Calculated properties

Compound; Space group; Method; Remark; Result
TmPdIn; P-62m; DFT-r2SCAN; -; bulk resistivity times mean free path along the axis where the product is largest 24.0 ×10⁻¹⁶ Ω m²
Ge(111) covered by WC(10-10), lattice match 2; -; r2SCAN+rVV10; this method failed a lab check: work of separation; work of separation W_sep 2.37 J m-2